DFT results

According to DFT (PBE), GaAl2BN4 [Cm] has a unit cell volume (Z = 4) of 314.9 Å³. At the r2SCAN meta-GGA level, triclinic GeW$_2$O$_7$ [P$\bar{1}$] shows a unit cell volume of 533.2 Å³ and a number of formula units Z of 4. According to r2SCAN+D3(BJ), orthorhombic CH$_3$Cl$_3$Sn [Pnma] has a cell volume V of 623.9 Å³ and a number of formula units Z of 4. At the r2SCAN meta-GGA level, Ti2NbCN2 [Imm2] shows a cell volume of 121.6 Å³ and a number of formula units Z of 2.